[r²SCAN] YZr2Pd9 (P4/mmm): DOS at the Fermi level = 0.11 per eV per atom
[r2SCAN+rVV10] Cs3Tb2US6 (C2/m): E_form = -2.0 eV per atom
[r2SCAN+rVV10] Fr2As2P (Fmmm): mean Bader atomic volume of francium = 45.3 Å^3, mean Bader atomic volume of arsenic = 34.0 Å^3, mean Bader atomic volume of phosphorus = 34.6 Å^3
[r²SCAN] Sm2Rh3Ge (R-3m): width of the energy range where the principal components of Re ε differ in sign = 0.00 eV, average interband ε₂ between 800 and 2500 nm = 36
[r2SCAN shifted to the HSE06 gap] CsAmNb2O7 (Pmc2_1): theoretical energy difference ΔE (absorption onset minus band gap) = 0.00 eV, direct-transition absorption onset at α = 10 × 10⁴ cm⁻¹ = 2.77 eV, α at 589 nm (direct transitions only) = 0.00 per μm, ideal solar cell efficiency η (thickness L = 0.5 μm, direct absorption) = 8.0 %
[r2SCAN+rVV10] C26H22Bi2Br6S4 (P-1), (01-1) surface, ending in H over H and Br, from the bulk band edges: CBM depth below vacuum = 3.1 eV
[r2SCAN+rVV10] Ba3PtSe2 (Immm): second-order elastic constant C11 = 69.4 GPa, second-order elastic constant C12 = 13.8 GPa, second-order elastic constant C13 = 39.7 GPa, second-order elastic constant C22 = 94.5 GPa, second-order elastic constant C23 = 13.9 GPa, second-order elastic constant C33 = 69.2 GPa
[r²SCAN] La3Ir2Si2 (Cmcm): E_form = -1.0 eV per atom
[r2SCAN+rVV10] K2NaAs (P6_3/mmc): mean Bader atomic volume of potassium = 24.8 Å^3, mean Bader atomic volume of sodium = 13.5 Å^3, mean Bader atomic volume of arsenic = 63.6 Å^3
[r²SCAN] Zr2ZnGe2 (C2/m): perceptual lightness L* = 76, redness (a*) = 0.00, b* (CIELAB color) = 3, CIELAB chroma C* = 3
[r2SCAN+rVV10] rucklidgeite (PbBi2Te4), temperature: 300 K: wavenumber below which modes carry 50% of the heat in a polycrystal with 100 nm grains = 32 cm⁻¹, wavenumber below which modes carry 90% of the heat in a polycrystal with 100 nm grains = 90 cm⁻¹
[r²SCAN] (021) ordered CuTe0.5S1.5 surface (Cc), terminated by S over Cu and S and, on the other side, terminated by Cu over S: avg. surface energy γ_s = 0.21 J m⁻², azimuthally averaged mean surface stress (tensile > 0) = 0.4 N/m
[r2SCAN with HSE06's shift] amorphous Ge50As14Te26Se10 (remark: a learned potential made the glass; this method failed a lab check: Tauc gap, between like materials): theoretical optical band gap E_g from the Tauc plot = 0.382 eV
[r2SCAN+U] Li12Mo5O17 (P-1): second-order elastic constant C24 = 10.6 GPa, second-order elastic constant C25 = 2.5 GPa, second-order elastic constant C26 = 17.2 GPa, second-order elastic constant C34 = 5.1 GPa, second-order elastic constant C35 = 5.5 GPa, second-order elastic constant C36 = -1.7 GPa
[r²SCAN] Ba2MgSn6 (P-3m1): second-order elastic constant C11 = 61.1 GPa, second-order elastic constant C12 = 29.4 GPa, second-order elastic constant C13 = 26.5 GPa, second-order elastic constant C33 = 79.0 GPa, second-order elastic constant C44 = 20.7 GPa, second-order elastic constant C14 = -3.0 GPa
[HSE06+D3] Cu2SnCl6 (R-3), freestanding sheet, layer count 1: energy of cleavage = 0.2 J m⁻²
[r2SCAN+D3(BJ)] C5H3At2N (Fmm2): bulk modulus = 11 GPa
[r²SCAN] Ni3Cu (R-3m): worst-axis ρ_0λ = 7.46 ×10⁻¹⁶ Ω m², charge-current spin polarization P_j = 41 %
[r²SCAN] PNO (I212121), +1.6% uniaxial strain along [100]: static dielectric constant κ = 6
[r²SCAN] Pt3Ge0.5Al0.5 (I4/mcm), random solid solution: mixing energy per atom (ΔE_mix) = -5.3 meV atom⁻¹, ΔH_mix/[x(1 − x)] = -0.084 eV per shared site, density ρ = 17.55 g/cm3, volume expansion relative to Vegard's rule = 0.1 %
[r2SCAN+rVV10] a-GeTeS (atomic ratio Ge:Te:S = 19:44:37) (remark: a learned potential made the glass; the alloy has partly unmixed): harmonic phonon specific heat at 100 K = 0.200 kJ/(kg K), harmonic phonon specific heat at 150 K = 0.239 kJ/(kg K), harmonic phonon specific heat at 200 K = 0.261 kJ/(kg K), harmonic phonon specific heat at 250 K = 0.274 kJ/(kg K), harmonic phonon specific heat at 300 K = 0.283 kJ/(kg K), harmonic phonon specific heat at 400 K = 0.292 kJ/(kg K)
[r²SCAN] Nd2Cu2Cd (P4/mbm): absorptive part of the interband relative permittivity at 3 eV = 12, absorptive part of the interband relative permittivity at 5 eV = 6.0
[r2SCAN+D4] CoPt3 (Pm-3m): bulk modulus = 250 GPa
[r2SCAN+rVV10] Ra3SiO (Pnma): density ρ = 7.16 g/cm3, energy relative to the most stable decomposition products = 19 meV atom⁻¹, atomisation energy per atom = 3.79 eV per atom